Simulation summary

cubic NiZnAs (nickel zinc arsenide) (F-43m)
functional: RPA@r2SCAN
remark: doubtful: it includes the strain energy of another functional's geometry
formation energy: -0.25 eV/atom

non-crystalline Al0.71Ca0.29O0.75N0.4
functional: r2SCAN with HSE06's shift
remark: a learned potential made the glass
calculated Tauc gap: 4.138 eV
refractive index at 633 nm: 1.848

orthorhombic Rh-Pt-Sn compound RhPtSn2 (Pmc21)
functional: r2SCAN meta-GGA
resistivity times mean free path along worst axis: 37.7 ×10⁻¹⁶ Ω m²

Ti19O30 (P1)
functional: r2SCAN+U
energy above hull: 27 meV/atom
density: 4.33 g/cm³